When rhombohedral BiSbTeSe2 (space group R3m) is calculated with r²SCAN+rVV10 and r²SCAN, the largest longitudinal e is 0.66 C/m², the largest longitudinal d is 20.4 pC/N, the largest shear d is 35.3 pC/N, the size of hydrostatic d is 16.0 pC/N, the largest longitudinal g is 112 mV m/N and the largest thickness coupling k2 is 6.3 %.